We ran DFT (r2SCAN) on AlTi [Pnma] and found that its volume-specific absorption cross-section σ_abs/V of a small sphere in H₂O (400–700 nm) is 14 μm²/μm³ and its volume-specific absorption cross-section σ_abs/V of a small sphere in H₂O (700–1350 nm) is 4.4 μm²/μm³.
When a neutral zinc-on-platinum antisite defect (site 1 of 3) in Zn3Pt5 [Cmmm] (32 atoms/cell) is calculated with BEEF-vdW, the density of states within about 0.4 eV of the Fermi energy is 0.437 states/eV per atom.
When C18H14N4O2S [P-1] is calculated with r²SCAN+rVV10, the C–H nearest-neighbor distance is 1.08 Å, the O–N nearest-neighbor distance is 1.23 Å, the C–N nearest-neighbor distance is 1.33 Å, the closest C–C contact distance is 1.38 Å and the C–S nearest-neighbor distance is 1.77 Å.
We ran r²SCAN+rVV10 on a sheet of Ge2SSe [P2_1/c] (1 ML) (remark: doubtful: it relaxed to a cell whose proportions differ from the given one's by over 8%) and found that its cleaving energy is 0.47 J m-2.
When a neutral Ru vacancy in LaRu2Ga3 [P6/mmm] (36-atom cell, from the pure elements) is calculated with hybrid DFT (HSE06) (remark: doubtful: it includes the strain energy of another functional's geometry), the E_f is 0.60 eV.
We ran HSE06 with spin–orbit coupling on electrons in ZnBaSi [P6_3/mmc] and found that its thermopower at 600 K for a doping level of 1e+19 cm⁻³ is -1 μV/K, its thermopower at 600 K for a doping level of 1e+20 cm⁻³ is -2 μV/K and its thermopower at 600 K for a doping level of 1e+21 cm⁻³ is -13 μV/K.
When PuCd2MgO6 [R3] is calculated with DFT (r2SCAN), the energy above hull (E_hull) is 27 meV atom⁻¹, the cohesive energy is 4.56 eV per atom, the ρ is 7.73 g cm⁻³ and the SOC-corrected formation energy is -2.196 eV per atom.
We ran r²SCAN+rVV10 shifted to the HSE06 gap on PtK4P2S8 [P-1] and found that its direct absorption onset at α = 1 μm⁻¹ is 3.39 eV, its calculated onset energy in excess of the band gap Eg is 0.18 eV, its direct absorption onset at α = 10 μm⁻¹ is 4.06 eV, its direct contribution to the absorption coefficient at 589 nm is 0.00 per μm and its maximum theoretical PV efficiency for a 0.5-micrometer-thick absorber (direct absorption only) is 1.4 %.
When a neutral O interstitial in Mg2WRh3 [P4/mmm] (24-atom cell) is calculated with HISS, the density of states within about 0.4 eV of the Fermi energy is 0.392 states/eV per atom.
When MnIr4 [C2/m] (at a pressure of 8 GPa) is calculated with DFT-LDA, the calculated electronic band gap is 0.00 eV.
We ran DFT (r2SCAN) on ZnCu4Y2Ge3 [P-4m2] and found that its hyperbolic bandwidth is 0.00 eV and its mean imaginary dielectric constant ε₂ due to interband transitions at wavelengths of 800 to 2500 nm is 32.
When Rb2Pt3CmS6 [Fmmm] is calculated with r²SCAN+rVV10, the partial DOS of Pt 5d states at EF per eV and Pt atom is 0.26, the Cm-6d N(EF) in states per eV per Cm atom is 0.028, the Cm-5f N(EF) in states per eV per Cm atom is 0.065 and the partial DOS of S 3p states at EF per eV and S atom is 0.18.
When Sc on Ga's site next to Zn on Ga's site in wurtzite GaN [P63mc] is calculated with DFT (r2SCAN), the transition level ε(0/−1) measured from the VBM is 0.17 eV.
We ran SevenNet-l3i5 (machine-learned potential) on scheelite-type VScO4 [I4_1/a] (-1% equibiaxial strain in (001)) and found that its E(ε) − E(0) is 2.124 meV atom⁻¹ and its mean in-plane stress (negative in compression) is -3.184 GPa.
When ZnZr2Hf [P4/mmm] is calculated with DFT (r2SCAN), the real part of the relative permittivity at 633 nm is -8.4 and the optical dielectric constant (imaginary part, 633 nm) is 25.
We ran r²SCAN+rVV10 and r²SCAN on ZnCdTe2 [R3m] and found that its dominant Raman mode frequency is 125 cm-1, its area percentage of the strongest Raman peak is 81, its scattering efficiency of the strongest Raman-active phonon is 320 ×10⁻⁹ per cm per sr, its Raman scattering efficiency integrated over the whole spectrum is 390 ×10⁻⁹ per cm per sr and its Tr(ε∞)/3 is 7.74.